{"formula": "Ga₃AlPAs₃", "sg": "Amm2", "case": "(001) in-plane biaxial strain of +1.5%", "xc": "HSE", "longest distance from Ga to its first shell of neighbours [Å]": 2.478, "strain normal to the (001) plane [%]": -1.331}